{"formula": "Sr2Cr3As2O2", "sg": "I4/mmm, no. 139", "case": "(1 1 4) slab, outermost layer Cr, subsurface SrAs", "xc": "r2SCAN meta-GGA", "work function [eV]": 3.8}
{"formula": "ZrP2S6", "sg": "Fdd2, no. 43", "xc": "r2SCAN+rVV10", "remark": "without LO-TO splitting", "highest zone-center phonon [cm-1]": 619}
{"formula": "3C-carborundum", "case": "O–Al complex (O_C–Al_Si)", "xc": "HSE06 hybrid DFT", "remark": "Al_Si(0) may not be converged", "binding energy (positive if they attract) (Fermi level at the valence band's top) [eV]": 1.57, "binding energy (positive if they attract) (between neutral defects) [eV]": 3.44}
{"formula": "La2Pd2O5", "sg": "P4_2/m, no. 84", "xc": "r2SCAN shifted to the HSE06 gap", "refractive index at long wavelengths": 2.41, "electronic permittivity": 5.83, "refractive index at 589 nm": 2.55, "birefringence at long wavelengths": 0.207, "birefringence at 589 nm": 0.285, "Abbe number": 12}
{"formula": "Tl2AgPuCl6", "sg": "P21/c", "xc": "r2SCAN+U", "magnetisation [T]": 0.20}
{"formula": "CTe2", "sg": "Cmce", "case": "at 3 GPa", "xc": "r2SCAN+D4", "density of states within about 0.2 eV of the Fermi level [states/eV per atom]": 0.095}
{"formula": "PtCu4Zn3", "sg": "Pmma, no. 51", "xc": "r2SCAN meta-GGA", "states at the Fermi level per eV per atom of its element (Pt 5d)": 0.25, "states at the Fermi level per eV per atom of its element (Cu 3d)": 0.093, "states at the Fermi level per eV per atom of its element (Zn 3d)": 0.008}
{"formula": "CaYPt4", "sg": "F-43m, no. 216", "xc": "r2SCAN meta-GGA", "reflectance (450 nm) [%]": 59, "reflectance (550 nm) [%]": 57, "reflectance (633 nm) [%]": 52, "reflectance (650 nm) [%]": 51}
{"formula": "Sr2CuRuO6", "sg": "I4/m, no. 87", "xc": "r2SCAN+U", "field gradient Vzz (Sr) [×10²¹ V/m²]": -3.57, "field gradient's asymmetry (Sr)": 0.00, "quadrupole coupling size (Sr) [MHz]": 26.3, "highest NQR line (Sr) [MHz]": 4.39, "field gradient Vzz (Cu) [×10²¹ V/m²]": -17.7, "field gradient's asymmetry (Cu)": 0.00}
{"formula": "ZrPd3Ge2", "sg": "Pmc21", "xc": "r2SCAN meta-GGA", "electrons per atom (filled shells, Ge 4p)": 2.9, "band centre from the Fermi level (filled shells, Ge 4p) [eV]": -3.76}
{"formula": "Ca6CuN", "sg": "C2/m, no. 12", "xc": "r2SCAN+rVV10", "quadrupole coupling size (N) [MHz]": 0.190, "highest NQR line (N) [MHz]": 0.179}
{"formula": "BiSbTe3", "sg": "R3m", "case": "Te on Bi's site, in the growth that favours it most", "xc": "r2SCAN+rVV10 with HSE06 band edges", "formation energy with Fermi level in mid gap [eV]": 0.57}